Calculated properties

Q: What does r2SCAN with spin–orbit coupling give for electrons in RbSb4F13 (I4/m)?
A: The maximum power factor divided by relaxation time at room temperature is 9.7 ×10¹⁰ W/(m K² s), the maximum power factor divided by relaxation time at 600 K is 16 ×10¹⁰ W/(m K² s) and the maximum power factor divided by relaxation time at 900 K is 21 ×10¹⁰ W/(m K² s).

Q: What does r2SCAN with spin–orbit coupling give for CB electrons in Rb2AgAsS4 (P-1)?
A: The Seebeck coefficient S at room temperature and doping concentration 1e+18 cm⁻³ is -445 μV K⁻¹, the Seebeck coefficient S at room temperature and doping concentration 1e+19 cm⁻³ is -254 μV K⁻¹, the Seebeck coefficient S at room temperature and doping concentration 1e+20 cm⁻³ is -110 μV K⁻¹ and the Seebeck coefficient S at room temperature and doping concentration 1e+21 cm⁻³ is -40 μV K⁻¹.

Q: What does r2SCAN+rVV10 give for a MgAg(100) (Pm-3m)/TiC(100) (Fm-3m) stack?
A: The W_sep is 1.67 J m⁻², the shortest interatomic distance across the interface is 2.20 Å and the contact potential difference is -0.397 eV.

Task: estimate the r2SCAN+rVV10 result for Ag2CdGeTe2Se2 (Fmm2).
Answer: calculated Eg^SOC 0.00 eV

Q: What does r2SCAN+rVV10 give for Zn2GaCr3Te8 (R-3m) (absolute temperature 600 K)?
A: The median mean free path of heat-carrying phonons is 74 nm, the median phonon group velocity (heat-carrying modes) is 2.1 km s⁻¹ and the τ_median of heat-conducting phonons is 27 ps.

Q: What does r2SCAN give for VMn2Rh (P4/mmm)?
A: The average QTAIM atomic volume of V is 11.8 Å^3, the average QTAIM atomic volume of Mn is 12.3 Å^3 and the average QTAIM atomic volume of Rh is 18.6 Å^3.

Task: estimate the HSE06 with spin–orbit coupling result for the junction between Si0.4375Ge0.5Sn0.0625 and Si0.15625Ge0.84375, (001) orientation, at the in-plane lattice constant of Si0.25Ge0.75.
Answer: conduction band step from the first layer to the second layer 0.162 eV, valence band step from the second layer to the first layer -0.139 eV, calculated bandgap of the first layer 0.875 eV and calculated bandgap of the second layer 0.899 eV

Q: What does r2SCAN+rVV10 give for Ba2Sr3Sb4 (P21/c)?
A: The stiffness matrix element C11 is 54.2 GPa, the stiffness matrix element C12 is 17.1 GPa, the stiffness matrix element C13 is 22.0 GPa, the stiffness matrix element C22 is 65.5 GPa, the stiffness matrix element C23 is 24.2 GPa and the stiffness matrix element C33 is 69.2 GPa.

Task: estimate the HSE12s result for SnGe4Si (Imm2).
Answer: calculated Eg (direct) 0.602 eV

Task: estimate the r2SCAN+U result for Sr2CeTi2O7 (I4/mmm).
Answer: DOS(EF) 0.21 per eV per atom

Task: estimate the r2SCAN result for Y2NiPt4Si3 (P-4m2).
Answer: Y 4d PDOS at EF (states/eV/Y atom) 0.61, Ni 3d PDOS at EF (states/eV/Ni atom) 1.33, Pt 5d PDOS at EF (states/eV/Pt atom) 0.41 and Si 3p PDOS at EF (states/eV/Si atom) 0.40

Task: estimate the r2SCAN result for CaFeSi (P4/nmm).
Answer: average QTAIM atomic volume of Ca 14.7 Å^3, average QTAIM atomic volume of Fe 14.4 Å^3 and average QTAIM atomic volume of Si 28.5 Å^3